DFT results

Sb3 Y1 Zn3 [P6₃/mmc, no. 194] | hybrid DFT (HSE06) | calculated band gap 0.26 eV